formula & method & remark & Φ$_{Bn}$ [eV] & Φ$_{Bp}$ [eV] \\
\hline
single-layer GeS/TiN(100) & r²SCAN+rVV10 with HSE06 band edges & this method failed a lab check: a barrier's change between two contacts, against spectra & 0.323 & 2.08 \\